Al-La-Y compound AlLa2Y (P4/mmm), same cell size and shape as MgLa2Y
functional: hybrid DFT (HSE06)
remark: without LO-TO splitting
highest zone-center phonon frequency: 147 cm⁻¹

ScBrI2 (C2/m), P = 1.5 GPa
functional: MACE-MPA-0+D3(BJ) (machine-learned potential)
remark: without LO-TO splitting
highest zone-center phonon frequency: 265 cm⁻¹

H3PO4 (P21/c)
functional: r2SCAN+rVV10
remark: without LO-TO splitting
highest zone-center phonon frequency: 3475 cm⁻¹

calcium scandium chromium oxide (Ca2ScCrO6) (P2_1/c)
functional: r2SCAN+U
remark: has imaginary modes; without LO-TO splitting
highest zone-center phonon frequency: 771 cm⁻¹